According to PBE, K2CuFeH6 (P4/mmm) has a conventional cell volume of 113.0 Å³ and a number of atoms in the cell of 10.

At the optB86b-vdW level, WCr2 (Fd-3m) shows a conventional cell volume (24 atoms) of 307.4 Å³ and a volume per atom of 12.81 Å³.

According to optB86b-vdW, InSbS3 (Cmc21) has a conventional cell volume (Z = 4) of 476.8 Å³ and a volume per atom of 23.84 Å³.

At the LDA level, brizziite (sodium antimonate) shows a conventional cell volume (hexagonal axes, 30 atoms) of 385.2 Å³.

At the PET-OMAD-S (machine-learned potential) level, Al2GaN3 (Immm) shows a conventional cell volume of 104.1 Å³ and a number of formula units Z of 2.

According to r2SCAN, LaAgGa6 (P4/mmm) has a conventional cell volume of 158.1 Å³ and a number of atoms in the cell of 8.

At the r2SCAN level, Mg2Hf2Pd (I4/mmm) shows a conventional cell volume of 203.0 Å³ and a number of atoms in the cell of 10.

At the r2SCAN+rVV10 level, GeTa2Te6 (C2/m) shows a conventional cell volume of 973.4 Å³ and a number of formula units Z of 4.

At the vdW-DF-cx level, Zn4HfGeSi2N8 (P1) shows a conventional cell volume of 183.0 Å³ and a number of formula units Z of 1.

According to rev-vdW-DF2, lithium magnesium nitride (F-43m) has a conventional cell volume (12 atoms) of 123.6 Å³ and a volume per atom of 10.30 Å³.

At the r2SCAN level, MnNi3S4 (P-43m) shows a conventional cell volume of 133.2 Å³, a number of formula units Z of 1 and a volume per atom of 16.65 Å³.

At the PBEsol level, V6WO12 (R-3) shows a conventional cell volume (hexagonal axes) of 563.2 Å³ and a number of atoms in the cell of 57.